CdZn3Se4 (Amm2), Cd vacancy / r2SCAN+rVV10 with HSE06 band edges / transition level above valence band (-1/-2): 0.95 eV / transition level below conduction band (-1/-2): 1.08 eV
chalcopyrite ZnSiP2 (I-42d), interstitial P / r2SCAN with HSE06 band edges / transition level above valence band (+2/+1): 0.16 eV / transition level below conduction band (+2/+1): 1.83 eV / transition level above valence band (+1/0): 0.95 eV / transition level below conduction band (+1/0): 1.04 eV / transition level above valence band (0/-1): 1.35 eV / transition level below conduction band (0/-1): 0.64 eV
hexagonal lanthana (P3̄m1), N_O defect / PBE0 (remark: the host may rearrange around N_O(+5); N_O(+5) may not be converged; N_O(+4) may not be converged) / transition level above valence band (+5/+4): 1.44 eV
zinc-blende ZnSe (F-43m), Al on Zn's site next to Al on Zn's site / r2SCAN (remark: at or just beyond a band edge in HSE06) / transition level above valence band (+2/0): 2.06 eV